Within r²SCAN+rVV10, K2ZrAs2S6 in P-3, trigonal is found to have a bandgap pressure coefficient αP of 4.8 meV/GPa, a theoretical V(dE_g/dV) of -0.16 eV, a theoretical volume deformation potential of the minimum direct band gap of -0.36 eV and a B of 33.5 GPa.
Within DFT-r2SCAN, Nb2Ir2InBi in I-42d, tetragonal is found to have a bandgap pressure coefficient αP of 0.1 meV/GPa, a theoretical V(dE_g/dV) of -0.02 eV, a theoretical volume deformation potential of the minimum direct band gap of -0.02 eV and a B of 172 GPa.
BaBi3Fe3TiO12 in R3 was studied in r²SCAN+U, where its bandgap pressure coefficient αP equals -12.3 meV/GPa, its theoretical V(dE_g/dV) equals 1.26 eV, its normalized volume derivative of the magnetic moment, (V/M)(dM/dV) equals 0.12 and its B equals 103 GPa.
AgIn(HPO4)2 in P2_1/c, monoclinic was studied in DFT-r2SCAN, where its bandgap pressure coefficient αP equals 8.8 meV/GPa, its theoretical V(dE_g/dV) equals -0.61 eV, its theoretical volume deformation potential of the minimum direct band gap equals -0.80 eV and its B equals 68.7 GPa.
CuMg5O6 in C2/m, monoclinic was studied in DFT-r2SCAN, where its bandgap pressure coefficient αP equals -10.2 meV/GPa, its theoretical V(dE_g/dV) equals 1.67 eV, its theoretical volume deformation potential of the minimum direct band gap equals 1.67 eV, its normalized volume derivative of the magnetic moment, (V/M)(dM/dV) equals 0.09 and its B equals 164 GPa.
perovskite BaZrS3 in Pnma was studied in r²SCAN+rVV10, where its bandgap pressure coefficient αP equals -17.3 meV/GPa, its theoretical V(dE_g/dV) equals 1.36 eV, its theoretical volume deformation potential of the minimum direct band gap equals 1.36 eV and its B equals 78.5 GPa.
Within r²SCAN+rVV10, Ac(NO3)(OH)2 in P2_1, monoclinic is found to have a bandgap pressure coefficient αP of -121 meV/GPa, a theoretical V(dE_g/dV) of 4.21 eV, a theoretical volume deformation potential of the minimum direct band gap of 4.51 eV and a B of 34.9 GPa.
Bi2NiGaO6 in R3 was studied in r²SCAN+U, where its bandgap pressure coefficient αP equals -14.4 meV/GPa, its theoretical V(dE_g/dV) equals 1.75 eV, its theoretical volume deformation potential of the minimum direct band gap equals 0.49 eV, its normalized volume derivative of the magnetic moment, (V/M)(dM/dV) equals 0.23 and its B equals 122 GPa.